{"formula": "C9H7ClO2", "sg": "P21/c", "xc": "HSE06", "calculated least direct gap [eV]": 5.80, "calculated band gap with spin-orbit coupling [eV]": 5.77}
{"formula": "NiHg2CuF8", "sg": "P-1", "xc": "r²SCAN+U", "calculated least direct gap [eV]": 2.10, "calculated band gap with spin-orbit coupling [eV]": 2.04}
{"formula": "V2P3O10", "sg": "P21/m", "xc": "HSE06", "calculated least direct gap [eV]": 1.65}
{"formula": "C2H10N12O", "sg": "P-1", "xc": "HSE06", "calculated least direct gap [eV]": 4.93, "calculated band gap with spin-orbit coupling [eV]": 4.64}
{"formula": "ThBiNSe2", "sg": "P4/nmm", "xc": "HSE06", "calculated least direct gap [eV]": 1.02, "calculated band gap with spin-orbit coupling [eV]": 0.15, "calculated least direct gap with spin-orbit coupling [eV]": 0.39}
{"formula": "GaVO4 (gallium orthovanadate)", "sg": "P-1", "xc": "r2SCAN", "calculated least direct gap [eV]": 2.43}
{"formula": "C24H22Mn3N28", "sg": "C2", "xc": "HSE06", "calculated least direct gap [eV]": 1.82}
{"formula": "ScAg5F8", "sg": "C2", "xc": "HSE06", "calculated least direct gap [eV]": 2.85}
{"formula": "ordered In0.25Al0.75Te", "sg": "P63mc", "xc": "HSEsol", "calculated least direct gap [eV]": 2.08, "calculated band gap with spin-orbit coupling [eV]": 1.26, "density [g/cm³]": 4.57, "energy above competing phases [meV/atom]": 17}
{"formula": "Al2HgGeSb4", "sg": "I-42m", "xc": "HSE06", "calculated least direct gap [eV]": 0.70}
{"formula": "MnKSe2", "sg": "P-1", "xc": "HSE06", "calculated least direct gap [eV]": 1.10}
{"formula": "rutile tin(IV) oxide", "lab value": "band gap 3.5 eV (rutile)", "xc": "HSE06", "calculated least direct gap [eV]": 2.93}